Within PET-OMAD-S (machine-learned potential), Zn$_5$MgSe$_2$Te$_4$ in P3m1, no. 156 is found to have a lowest optical-branch frequency at the BZ center (negative for an imaginary mode) of 22.61 1/cm, an isotropic average of the lattice thermal conductivity tensor at 300 K of 8.017 W/m·K, a lattice thermal conductivity κ$_⊥$ (normal to c) at 300 K of 8.917 W/m·K, a c-axis lattice thermal conductivity at 300 K of 6.217 W/m·K and an orientation-averaged phonon thermal conductivity at 300 K for isotopically pure material of 8.276 W/m·K.
The (103) surface of C9H7BrCuN3O2 in P-1 (ending in 2 H over CuH) was studied in r2SCAN+rVV10, where its surface energy per unit area equals 0.17 J m⁻².
Within DFT (r2SCAN), AlCu$_5$Ge in P4/mmm, no. 123 is found to have a Drude plasma energy ħΩ_p of 7.88 eV, a root mean square (RMS) electron velocity on the Fermi surface of 10.3 ×10⁵ m/s, a ρ$_{0λ}$ product of 8.36 ×10⁻¹⁶ Ω m², a smallest intraband plasma frequency of 7.39 eV, a largest principal value of ω$_p$ of 8.12 eV and a ρ × λ (best axis) of 7.89 ×10⁻¹⁶ Ω m².
Co$_2$Fe$_{15}$Nd$_2$ in R$\bar{3}$m, no. 166 was studied in DFT (r2SCAN), where its avg. Bader charge (Nd) equals 1.45 e, its avg. Bader charge (Fe) equals -0.17 e and its avg. Bader charge (Co) equals -0.14 e.
Ni$_2$Rh$_4$WTa in Amm2, no. 38 ((3,3) superlattice) was studied in hybrid DFT (HSE06), where its N(E) within ~0.4 eV of E$_F$ equals 0.443 states/eV per atom.
Within r2SCAN+U, PaNiCu$_2$O$_6$ in C2/c, no. 15 is found to have an absolute value of the nuclear quadrupole coupling constant of nickel of 8.87 MHz and a position of the highest-frequency peak in the nickel NQR spectrum of 4.44 MHz.
In$_2$CuLa$_2$ in C2/m, no. 12 was studied in DFT (r2SCAN), where its imaginary part of the interband dielectric function at 0.5 eV equals 56, its imaginary part of the interband dielectric function at 0.75 eV equals 40, its imaginary part of the interband dielectric function at 1 eV equals 29, its imaginary part of the interband dielectric function at 1.25 eV equals 24, its imaginary part of the interband dielectric function at 1.5 eV equals 20 and its imaginary part of the interband dielectric function at 2 eV equals 19.
C$_{32}$H$_{28}$MnO$_{10}$ in P$\bar{1}$, no. 2 was studied in r2SCAN+rVV10, where its elastic stiffness constant C$_{45}$ equals -15.7 GPa, its elastic stiffness constant C$_{46}$ equals 8.4 GPa and its elastic stiffness constant C$_{56}$ equals -6.2 GPa.